[r²SCAN] AlLiO2 (P41212, No. 92): B/G ratio = 1.84, speed of longitudinal sound waves = 8.12 km s⁻¹, transverse acoustic velocity = 4.56 km s⁻¹, mean acoustic wave velocity = 5.07 km s⁻¹, θ_D = 692 K, amorphous limit of the lattice thermal conductivity = 2.0 W/mK; vs lab value: AlLiO2 (phase not stated): Debye temperature = 676 K (calorimetric, low-temperature heat capacity)
[HSE06] NaCl-type AgI: calculated bandgap energy = 1.82 eV; vs lab value: AgI (wurtzite, P63mc): band gap = 2.8 eV (300 K)
[r²SCAN] amorphous MgSiTiOx (Mg:Si:Ti = 46:44:10) (remark: a learned potential made the glass): calculated bandgap with tail states = 3.212 eV
[HSE06] Zr2La2O7 pyrochlore, La-on-Zr antisite: (+3/+2) triple donor level above the valence band = 0.30 eV, (+3/+2) triple donor level below the conduction band = 5.31 eV, (-1/-2) double acceptor level above the valence band = 4.91 eV, (-1/-2) double acceptor level below the conduction band = 0.69 eV